First-principles data

1. MnTiF6 [Fm-3m], -1.5% biaxial strain in the (111) plane, other dimensions held: optB88-vdW maximum spin magnetic moment on a single atom 4.499 Bohr magnetons